Calculated properties

| Crystal | Symmetry | Theory | Result |
|---|---|---|---|
| PbSn4Te5 | I4/mmm, #139 | optB86b-vdW | unit-cell volume (Z = 2) 651.8 Å³ |
| Ag3Hg3Sn2 | Pmm2, #25 | GGA-PBEsol | unit-cell volume 169.0 Å³; number of formula units Z 1; volume per atom 21.12 Å³ |
| ordered NaIn0.75Ga0.25GeSe4 | P-4, #81 | r2SCAN+rVV10 | unit-cell volume 763.6 Å³; number of atoms in the cell 28; volume per atom 27.27 Å³ |
| AgInNF | R3m | PBE+D3(BJ) | unit-cell volume (hexagonal axes) 176.8 Å³; number of atoms in the cell 12 |
| ThZn3 | P6_3/mmc, #194 | r²SCAN | unit-cell volume 159.0 Å³; number of formula units Z 2; volume per atom 19.88 Å³ |
| PbS4Sb2 | R-3m, #166 | r2SCAN+rVV10+SOC | unit-cell volume (hexagonal axes, 21 atoms) 519.8 Å³ |
| full-Heusler AlCo2Cr | - | r²SCAN | unit-cell volume (16 atoms) 181.8 Å³ |
| HgPb3Sn2Te6 | C2/m, #12 | vdW-DF2 | unit-cell volume 904.3 Å³; number of atoms in the cell 24; volume per atom 37.68 Å³ |
| NaAgC2 | P4/mmm | PET-MAD-S 1.6 (machine-learned potential) | unit-cell volume 72.86 Å³; number of formula units Z 1; volume per atom 18.21 Å³ |
| N3Nb2V | P-6m2, #187 | DFT-LDA | unit-cell volume 58.96 Å³; number of atoms in the cell 6 |
| ordered Hf1.5Zr0.5Mo3Cr | R3m, #160 | r²SCAN | unit-cell volume (hexagonal axes) 618.6 Å³; number of atoms in the cell 36; volume per atom 17.18 Å³ |
| UBC | I41/amd | r²SCAN | unit-cell volume 586.1 Å³; number of atoms in the cell 48 |